Simulation summary

orthorhombic Cs4CoSiO6 (space group Amm2, no. 38)
functional: r²SCAN+U
calculated density: 4.56 g/cm³
decomposition energy (negative if stable): 40 meV atom⁻¹

trigonal Nd2O2S (neodymium oxysulphide) (space group P-3m1, no. 164)
functional: DFT-r2SCAN
calculated density: 6.27 g/cm³
decomposition energy (negative if stable): -128 meV atom⁻¹
measured: density = 6.46 g/cm³ (293 K)

cubic Ti3SnC (space group Pm-3m, no. 221)
functional: r²SCAN+rVV10
calculated density: 6.06 g/cm³
decomposition energy (negative if stable): 62 meV atom⁻¹
cohesive energy: 5.86 eV/atom
N(E_F): 0.71 per eV per atom

rhombohedral K2SiH7 (space group R-3m, no. 166)
functional: DFT-PBE
calculated density: 1.50 g/cm³
decomposition energy (negative if stable): 24 meV atom⁻¹
cohesive energy: 2.35 eV/atom

tetragonal Li3SrCo2P3 (space group P4mm, no. 99)
functional: DFT-r2SCAN
calculated density: 3.91 g/cm³
cohesive energy: 3.64 eV/atom
N(E_F): 0.233 per eV per atom

cubic EuIn (space group Pm-3m, no. 221)
functional: DFT-r2SCAN
calculated density: 7.24 g/cm³
decomposition energy (negative if stable): 15 meV atom⁻¹
cohesive energy: 2.88 eV/atom
N(E_F): 0.90 per eV per atom

cubic LiCaAu (space group F-43m, no. 216)
functional: DFT-r2SCAN
calculated density: 5.21 g/cm³
cohesive energy: 2.84 eV/atom
N(E_F): 0.378 per eV per atom

BrCl (space group Cmcm)
functional: r²SCAN+rVV10
calculated density: 3.41 g/cm³
cohesive energy: 1.53 eV/atom

orthorhombic UNiSi3 (space group Cmmm, no. 65), ISPIN = 1
functional: DFT-r2SCAN
calculated density: 8.02 g/cm³
cohesive energy: 5.21 eV/atom
N(E_F): 0.821 per eV per atom

monoclinic PbHgBr4 (space group C2/m, no. 12)
functional: optB86b-vdW
calculated density: 6.20 g/cm³
decomposition energy (negative if stable): 36 meV atom⁻¹

hexagonal AgBiSe2 (silver bismuth diselenide) (space group P63mc, no. 186)
functional: r²SCAN+rVV10
calculated density: 8.02 g/cm³
cohesive energy: 3.10 eV/atom
measured: AgBiSe2 (P-3m1): density = 7.95 g/cm³ (300 K, X-ray density)

LiMgTi2N (space group P3m1)
functional: DFT-PBEsol
calculated density: 3.03 g/cm³
N(E_F): 0.35 per eV per atom